Simulation summary

Formula; Space group; System; Method; Remark; Result
BeGaAl2GeN5; Cmc21; -; a search for surface states (r2SCAN); -; theoretical semilocal surface band gap 3.68 eV
SrLaAgSe2S; Cmcm; Fe on La's site; DD-RSH-CAM; further charges may be stable; "transition level above valence band (+3/0) 0.13 eV; transition level below conduction band (+3/0) 2.42 eV; transition level above valence band (0/-1) 0.93 eV; transition level below conduction band (0/-1) 1.63 eV"
γ-lithium metaborate; -; substitutional carbon on the oxygen site, in the growth that favours it most; r2SCAN with HSE06 band edges; -; "formation energy with Fermi level at valence band top (charge +4) -4.16 eV; formation energy with Fermi level at valence band top (charge +3) -2.50 eV; formation energy with Fermi level at valence band top (charge +1) 1.09 eV; formation energy with Fermi level at valence band top (charge -1) 8.96 eV; formation energy with Fermi level at valence band top (charge -2) 15.24 eV"
triclinic Ca4GeTe3Se2; P1; -; PBEsol; -; volume 28 Å³/atom
Ba2TiS4; P21/m; interstitial S; HSE06; -; "transition level above valence band (+2/0) 0.36 eV; transition level below conduction band (+2/0) 2.94 eV; transition level above valence band (0/-2) 2.68 eV; transition level below conduction band (0/-2) 0.62 eV"
tetragonal Ca2NiRuGe2; P-4m2; -; r2SCAN; -; "field gradient Vzz (Ge) 3.12 ×10²¹ V/m²; field gradient's asymmetry (Ge) 0.73; quadrupole coupling size (Ge) 14.8 MHz; highest NQR line (Ge) 2.36 MHz"
tetragonal SrLa2Se4; I-42d; conduction-band electrons; HSE06 with spin–orbit coupling; -; "highest power factor over relaxation time (300 K) 15 ×10¹⁰ W/(m K² s); highest power factor over relaxation time (600 K) 39 ×10¹⁰ W/(m K² s); highest power factor over relaxation time (900 K) 58 ×10¹⁰ W/(m K² s)"
monoclinic H2MnSeO5; C2/c; neutral manganese-on-selenium antisite defect, 36-atom cell; PBEsol+U; not the ground state; "net spin moment of the cell 21 μB; largest spin moment on one atom 3.583 μB"
monoclinic BiSnBS4; P2_1; bismuth-site vacancy, in the growth that favours it most; r2SCAN+rVV10 with HSE06 band edges; further charges may be stable; formation energy with Fermi level in mid gap 1.38 eV
V3W3B8; Pmm2; -; r2SCAN; -; bulk modulus 320 GPa
BiF4; I4/mmm; -; r2SCAN+rVV10; -; "exfoliation energy 9.0 meV/Å²; exfoliation energy 26 meV/atom; exfoliation energy from a better stacking 20.1 meV/Å²"
hexagonal CeRu3Si2; P6/mmm; -; r2SCAN; -; "reflectance (450 nm) 51 %; reflectance (550 nm) 49 %; reflectance (633 nm) 55 %; reflectance (650 nm) 55 %"
monoclinic Ag2Pb3Se4; C2/m; -; r2SCAN+rVV10; -; energy of formation -0.5 eV/atom
rhombohedral Ca2AsI; R-3m; -; r2SCAN+rVV10 shifted to the HSE06 gap; -; "theoretical onset above band gap 0.39 eV; onset of direct absorption at 10 per μm 2.89 eV; direct absorption at 589 nm 0.00 per μm; efficiency of an ideal solar cell 0.5 μm thick by direct absorption 9.2 %"
La5NS4; C2/m; Gd substituting for La (site 2 of 3), 1 in 15; r2SCAN; -; "density of states within about 0.4 eV of the Fermi level 0.446 states/eV per atom; spin polarisation near the Fermi level -0.32 %; net spin moment of the cell 7.047 μB; largest spin moment on one atom 6.999 μB"
triclinic ZnSnF4; P-1; -; r2SCAN; -; "energy above hull 19 meV/atom; cohesive energy 3.85 eV/atom; density 5.28 g/cm³; formation energy with spin-orbit coupling -2.473 eV/atom"